Cu$_{10}$Te$_4$S$_{13}$ (space group #8), Te vacancy defect (Vac$_{\mathrm{Te}}$), 2a position with (x, y, z) = (0.7, 0, 0.47) by r²SCAN with HSE06 band edges (remark: further charges may be stable) -> (+/0) donor level above the valence band 0.55 eV, (+/0) donor level below the conduction band 0.70 eV
kesterite Cu2ZnGeS4 (space group I-4), Cu on Zn's site by DD-RSH-CAM (remark: further charges may be stable) -> (0/−) acceptor level above the valence band 1.06 eV, (0/−) acceptor level below the conduction band 1.37 eV